Crystal, Space group, Functional, Result
Ge2AsTe3, Immm, r2SCAN+rVV10, mean Bader charge (Ge) 0.35 e; mean Bader charge (As) 0.01 e; mean Bader charge (Te) -0.24 e
NbMoNi14, P4/mmm, r²SCAN, mean Bader charge (Nb) 1.29 e; mean Bader charge (Mo) 0.79 e; mean Bader charge (Ni) -0.15 e
BaCm2F8, C2/m, r²SCAN, mean Bader charge (Ba) 1.76 e; mean Bader charge (Cm) 2.34 e; mean Bader charge (F) -0.80 e
ScZrAu, Cmcm, r²SCAN, mean Bader charge (Sc) 1.55 e; mean Bader charge (Zr) 0.38 e; mean Bader charge (Au) -1.93 e